DFT results

Within DFT (r2SCAN), AlFe9La2 (space group #65) is found to have an elastic constant (C44) of 60.0 GPa, an elastic constant (C55) of 61.5 GPa and an elastic constant (C66) of 34.1 GPa.
Within DFT (r2SCAN), GaNiEr (space group #62) is found to have an elastic constant (C44) of 46.3 GPa, an elastic constant (C55) of 14.5 GPa and an elastic constant (C66) of 31.2 GPa.